First-principles data

Ti6CuTeSe in P-6 by HSE06 -> cell volume (9 atoms) 148.0 Å³
Ta2NbGa2 in P4/mbm by PBEsol -> volume of the conventional unit cell (10 atoms) 162.7 Å³
alpha-tin monoxide in P4/nmm by PBE+D3(BJ) -> volume of the unit cell 69.23 Å³, number of atoms in the cell 4
GeSiTe3 in P-31m by r2SCAN -> conventional cell volume (Z = 2) 301.7 Å³
PbZn3Se4 in P-43m by r2SCAN -> conventional cell volume (Z = 1) 212.5 Å³
MnTi4(PO4)6 in R-3 by r2SCAN+U -> unit cell volume (hexagonal axes) 1339 Å³, number of atoms in the cell 105, volume per atom 12.75 Å³
K2Cu2Si3C in I4mm by PET-OMAD-S (machine-learned potential) -> unit-cell volume 517.9 Å³, number of formula units Z 2
AgB3O5 in P-62c by r2SCAN -> cell volume V (Z = 6) 694.4 Å³